BaLaIn in P4/nmm / r²SCAN / Bader volume averaged over Ba sites 45.9 Å3 / Bader volume averaged over La sites 30.7 Å3 / Bader volume averaged over In sites 46.4 Å3
La6Co13In in #140 / r²SCAN / Bader volume averaged over La sites 26.6 Å3 / Bader volume averaged over Co sites 13.9 Å3 / Bader volume averaged over In sites 41.0 Å3
Nb2MoB2 in P4/mbm / r²SCAN / Bader volume averaged over Nb sites 12.4 Å3 / Bader volume averaged over Mo sites 15.2 Å3 / Bader volume averaged over B sites 10.6 Å3
Ag2CoCl6 in #14 / r2SCAN+U / Bader volume averaged over Ag sites 17.1 Å3 / Bader volume averaged over Co sites 10.9 Å3 / Bader volume averaged over Cl sites 27.9 Å3
thallium(I) hexafluoroantimonate in #166 / r²SCAN / Bader volume averaged over Tl sites 28.8 Å3 / Bader volume averaged over Sb sites 8.2 Å3 / Bader volume averaged over F sites 16.2 Å3
LaCo3Cr4O12 in Im-3 / r2SCAN+U / Bader volume averaged over La sites 15.7 Å3 / Bader volume averaged over Co sites 8.8 Å3 / Bader volume averaged over Cr sites 7.3 Å3 / Bader volume averaged over O sites 10.6 Å3
CaY4Cu5 in #123 / r²SCAN / Bader volume averaged over Ca sites 15.1 Å3 / Bader volume averaged over Y sites 16.7 Å3 / Bader volume averaged over Cu sites 25.7 Å3
SrCa4Mg2 in #65 / r²SCAN / Bader volume averaged over Sr sites 28.1 Å3 / Bader volume averaged over Ca sites 26.7 Å3 / Bader volume averaged over Mg sites 57.5 Å3
Co2NiCu in #166 / r²SCAN / Bader volume averaged over Co sites 10.9 Å3 / Bader volume averaged over Ni sites 10.8 Å3 / Bader volume averaged over Cu sites 11.1 Å3
CoHfF6 in #12 / r2SCAN+U+rVV10 / Bader volume averaged over Co sites 9.4 Å3 / Bader volume averaged over Hf sites 9.8 Å3 / Bader volume averaged over F sites 14.2 Å3
Ba5Sn2As in #140 / r²SCAN / Bader volume averaged over Ba sites 34.2 Å3 / Bader volume averaged over Sn sites 49.6 Å3 / Bader volume averaged over As sites 54.0 Å3
Sc3RhGa2AlSn2 in Amm2 / r²SCAN / Bader volume averaged over Sc sites 12.3 Å3 / Bader volume averaged over Rh sites 25.8 Å3 / Bader volume averaged over Ga sites 18.4 Å3 / Bader volume averaged over Al sites 10.4 Å3 / Bader volume averaged over Sn sites 32.3 Å3
Ag2Al5 in R-3m / r²SCAN / Bader volume averaged over Ag sites 19.5 Å3 / Bader volume averaged over Al sites 15.0 Å3
BaCoIrO6 in #149 / r2SCAN+U / Bader volume averaged over Ba sites 25.3 Å3 / Bader volume averaged over Co sites 7.0 Å3 / Bader volume averaged over Ir sites 10.7 Å3 / Bader volume averaged over O sites 13.9 Å3
β-palladium monohydride / r²SCAN / Bader volume averaged over Pd sites 14.2 Å3 / Bader volume averaged over H sites 3.1 Å3
MgH4S2I2 in Cmm2 / r2SCAN+rVV10 / Bader volume averaged over Mg sites 6.2 Å3 / Bader volume averaged over H sites 6.6 Å3 / Bader volume averaged over S sites 28.1 Å3 / Bader volume averaged over I sites 49.0 Å3